| Formula | Symmetry | System | Theory | Remark | Result | measured |
|---|---|---|---|---|---|---|
| tetragonal Mg5InSi | P4/mmm, tetragonal | - | PBEsol | - | softest optical mode frequency at q = 0 (negative if unstable) 96.23 cm^-1; phonon-induced electrical resistivity parallel to the basal plane at room temperature 11.06 μΩ cm; c-axis resistivity due to electron-phonon scattering at room temperature 12.25 μΩ cm; EPC constant λ 0.401; mean free path of electrons at room temperature 12.05 nm | - |
| monoclinic VNO | P21/c, monoclinic | at the lattice parameters of NbNO | r²SCAN | - | mean V-site bond distance (CN = 7) 2.130 Å | - |
| hexagonal UPd2Sn3 | P6/mmm, hexagonal | - | r²SCAN | not the ground state | density of states within about 0.2 eV of the Fermi energy 0.872 states/eV per atom; spin polarization near the Fermi level 56.04 %; max. atomic spin moment ms 2.940 μB | - |
| hexagonal zinc telluride | P63mc, hexagonal | substitutional gold on the zinc site (Au(Zn)), substitution level 1/18 | vdW-DF3-opt1 | doubtful: it includes the strain energy of another functional's geometry | energy of substitution 1.42 eV | - |
| orthorhombic ScTi2N3 | Immm, orthorhombic | - | PET-MAD-S 1.6 (machine-learned potential) | - | average volume per atom 10.1 Å³/atom | - |
| MoRh2Zn | P4/mmm | - | r²SCAN | - | NN Rh–Zn separation 2.63 Å; NN Mo–Rh separation 2.69 Å | - |
| SrCoRuAs2 | I-4m2 | - | r²SCAN | - | average interband ε₂ between 800 and 2500 nm 20 | - |
| CdZn3STe3 | Pmm2 | neutral Te vacancy (next to 2 Cd and 2 Zn), 32-atom cell, from the pure elements | r2SCAN+SOC | doubtful: it includes the strain energy of another functional's geometry | ΔEf 2.10 eV | - |
| D024 ZrPd3(0001) surface | - | 11.5 Å thick layer | r²SCAN | - | surface energy per unit area 1.79 J m-2 | - |
| Sr2AuSb | Fm-3m | holes | r2SCAN+SOC | The undoped crystal's own electrons and holes change the coefficient by 10 μV/K or more up to 10¹⁸ per cm³ at 600 K and up to 10¹⁹ at 900 K, and the second set's often at heavier doping and lower temperature too. Those values hang on the gap, and on giving electrons and holes the same relaxation time. r2SCAN usually makes a gap too narrow. HSE06 gives these bands a gap of 0.70 eV | 600 K Seebeck coefficient when doped to 1e+18 carriers per cubic centimeter 564 μV K⁻¹; 600 K Seebeck coefficient when doped to 1e+19 carriers per cubic centimeter 382 μV K⁻¹; 600 K Seebeck coefficient when doped to 1e+20 carriers per cubic centimeter 203 μV K⁻¹; 600 K Seebeck coefficient when doped to 1e+21 carriers per cubic centimeter 89 μV K⁻¹ | - |
| Pd3Si4 | R-3m | +2.4% biaxial strain in the (0001) plane | PBEsol | - | density of states within about 0.2 eV of the Fermi energy 0.320 states/eV per atom; strain energy 13.26 meV atom⁻¹; ⟨σ∥⟩ (tension positive) 5.676 GPa | - |
| monoclinic CaInF5 | C2/c, monoclinic | - | r²SCAN | - | NN In–F separation 2.03 Å; NN Ca–F separation 2.20 Å | - |
| orthorhombic Ru7IrO16 | Immm, orthorhombic | - | r²SCAN | - | magnetization M 0.03 μB/atom | - |
| monoclinic Mn2CrSe3S | Cm, monoclinic | - | r²SCAN | - | C11 94.3 GPa; C12 39.7 GPa; C13 36.0 GPa; C22 104 GPa; C23 38.2 GPa; C33 101 GPa | - |
| tetragonal KNaEuTaO5 | P4/nmm, tetragonal | - | r²SCAN | - | magnetization M 0.00 μB/atom | - |
| monoclinic Cs4HFBr2 | P2/m, monoclinic | - | r²SCAN | - | static relative permittivity 7.2 | - |
| tetragonal Ba3Lu2O7 | I4/mmm, tetragonal | -1% (110) biaxial strain | PBEsol | - | average volume per atom 16.1 Å³/atom | - |
| rhombohedral CuZrNS | R-3m, rhombohedral | - | r²SCAN | - | magnitude of the Zr quadrupole coupling constant 15.7 MHz; maximum zirconium nuclear quadrupole resonance (NQR) frequency 4.72 MHz; principal EFG component Vzz at the N site -0.85 ×10²¹ V/m²; EFG asymmetry (N) 0.00; magnitude of the N quadrupole coupling constant 0.418 MHz; maximum nitrogen nuclear quadrupole resonance (NQR) frequency 0.313 MHz | - |
| CrTa2O5N | P21 | - | r2SCAN+U | - | separation of the two highest valence bands in the VBM spin channel 0.56 eV | - |
| orthorhombic La6MgZn5 | Immm, orthorhombic | - | r²SCAN | - | imaginary part of the interband dielectric function at 0.5 eV 44; imaginary part of the interband dielectric function at 0.75 eV 27; imaginary part of the interband dielectric function at 1 eV 32; imaginary part of the interband dielectric function at 1.25 eV 34; imaginary part of the interband dielectric function at 1.5 eV 30; imaginary part of the interband dielectric function at 2 eV 22 | - |
| BiCuIrO6 | Pc | - | r²SCAN | - | magnitude of ms(Cu) with SOC 0.71 μB; magnitude of ms(Ir) with SOC 0.62 μB | - |
| cubic ferric oxide (Fe2O3) | Ia-3, cubic | - | r2SCAN+U | - | energy above the hull (EAH) 39 meV atom⁻¹; D_calc 5.07 g/cm³ | Fe2O3 (hexagonal, R-3c): density 5.25 g/cm³ (298 K) |
| monoclinic ordered TlSi0.25Ge0.75P | Cm, monoclinic | - | optB86b-vdW | doubtful: it includes the strain energy of another functional's geometry | enthalpy of formation 0.21 eV atom⁻¹ | - |
| ScAlO3 perovskite | Pnma | (112) surface, against: SiC | HSE06, as a correction to r2SCAN | - | surface HSE06-calculated ionization energy (IE) 8.36 eV; surface electron affinity χ calculated with HSE06 1.78 eV | - |
| tetragonal CuIn2AsTe2 | I-4m2, tetragonal | - | r²SCAN | doubtful | κL along the c axis at room temperature 6.771 W/m·K | - |
| cubic Cu(100) deposited on cubic Ba2MgWO6(100) | - | - | r2SCAN+rVV10 with HSE06 band edges | this method failed a lab check: a barrier's change between two metals on one substrate | φBn 0.567 eV; φBp 3.72 eV | - |
| monoclinic Rb2(HF)(BF4)F | Cm, monoclinic | - | r²SCAN | - | m*_DOS (electrons) 0.55 m₀; CB effective density of states at room temperature 1e+19 per cm³; energy of the next conduction band above the lowest one 2.20 eV; hole mass 22 m₀; hole DOS effective mass 24 m₀; effective DOS Nv (T = 300 K) 3e+21 per cm³ | - |
| orthorhombic ordered Sb2Se1.5S1.5 | Pmc21, orthorhombic | - | r2SCAN and r2SCAN+rVV10 | signs depend on the cell's orientation | 42 component of the linear electro-optic tensor r 3.01 pm/V; 51 component of the linear electro-optic tensor r 2.57 pm/V; 23 component of the linear electro-optic tensor r 0.42 pm/V; 33 component of the linear electro-optic tensor r 0.39 pm/V; 13 component of the linear electro-optic tensor r -0.04 pm/V | - |
| B19 VPt | Pmma, orthorhombic | uniaxial strain ∥ [100]: +3.6%, transverse dimensions constant | r²SCAN | - | mean Fermi velocity ⟨vF⟩ 3.070 10⁵ m/s; uniaxial tensile stress (negative in compression) 14.11 GPa | - |
| HgAuBr4 | C2/c | - | r2SCAN+rVV10 shifted to the HSE06 gap | - | long-wavelength refractive index 2.45; clamped-ion dielectric permittivity ε(∞) 6.00; refractive index at a wavelength of 589 nm 2.28; double refraction at long wavelengths 0.760; Δn at 589 nm 0.471; energy at which direct absorption first reaches 1 per micrometre 1.45 eV | - |
| tetragonal Nb4CrSb4(110) surface | I4/m, tetragonal | slab: large | RPBE | - | RPBE-calculated hydrogen adsorption energy ΔE_H* 0.46 eV; ΔE_OH* (RPBE) -0.42 eV; RPBE ΔΔE_ads (H − OH) 0.88 eV | - |
| K2ThO3 | C2/m | - | r2SCAN+SOC | - | valence-band spin splitting 0.00 meV; valence-band spin-splitting strength αv 0.00 eV Å; magnitude of the conduction-band spin splitting 0.00 meV; spin-splitting strength α in the conduction band 0.00 eV Å | - |